Computed values

* Ca2Pt4Zn3Ga [P-4m2]: DFT-r2SCAN E_f -0.8 eV atom⁻¹
* Y3O4Cl [Cmcm]: DFT-r2SCAN average on-site harmonic force constant for yttrium 258 N/m, average on-site harmonic force constant for oxygen 183 N/m, average on-site harmonic force constant for chlorine 32 N/m
* Sc4GeO8 [C2/m]: MACE-MPA-0 (machine-learned potential) lowest zone-centre optic mode frequency (negative when imaginary) 95.99 1/cm
* Fe2VC [Pna2_1], uniaxial strain ∥ [100]: -1.5%: DFT-PBEsol cell length a 4.936 Å, cell parameter along the b axis 4.486 Å, c 6.661 Å, D_calc 7.866 g/cc, nearest-neighbor distance averaged over all atoms 1.969 Å, minimum distance from C to its nearest neighbors 1.918 Å
* Rh2Hf2AsP [P-4m2]: SevenNet-0 (machine-learned potential) E_f -0.9 eV atom⁻¹
* rock-salt cadmium sulphide, under biaxial strain of -3% in the (110) plane: DFT-r2SCAN calculated smallest direct gap 2.242 eV; vs experiment: unstrained CdS (hexagonal, P63mc): band gap = 2.42 eV
* AlCaGe2 [P-3m1]: DFT-r2SCAN CIELAB lightness L* 74, CIELAB a* (+ red, − green) 0.00, CIELAB b* (+ yellow, − blue) -3, CIE 1976 a,b chroma 3
* VNiO4 [C2/m]: r2SCAN+U E_f -1.7 eV atom⁻¹